Formula  Functional  Remark  Electronic permittivity of the film along the normal
P42/nmc ZrO2(100), distorted by relaxation, on Fm-3m CoSi2(110), which rearranged  r2SCAN+rVV10  this method missed its lab check  5.27
cubic La2Hf2O7 (110)/cubic Pd (110) interface  r2SCAN+rVV10  this method missed its lab check  4.33
SiO2 (100) (P4_12_12)/cubic Fe (110) interface  r2SCAN+rVV10  this method missed its lab check  2.27
P42/mnm MgF2(110) on Fm-3m TaN(100)  r2SCAN+rVV10  this method missed its lab check  1.96